DFT results

AlZn2AuY4 [R-3m, rhombohedral] / r2SCAN / reflectance (λ = 450 nm): 51 % / reflectance (λ = 550 nm): 50 % / reflectance (λ = 633 nm): 49 % / reflectance (λ = 650 nm): 50 %
Fe3Ti2Ge2 [R3m, rhombohedral] / r2SCAN / reflectance (λ = 450 nm): 51 % / reflectance (λ = 550 nm): 51 % / reflectance (λ = 633 nm): 51 % / reflectance (λ = 650 nm): 50 %
SnPd2BaP [P4/nmm, tetragonal] / r2SCAN / reflectance (λ = 450 nm): 20 % / reflectance (λ = 550 nm): 58 % / reflectance (λ = 633 nm): 62 % / reflectance (λ = 650 nm): 62 %
LaYGa6 [P-6m2] / r2SCAN / reflectance (λ = 450 nm): 63 % / reflectance (λ = 550 nm): 68 % / reflectance (λ = 633 nm): 69 % / reflectance (λ = 650 nm): 69 %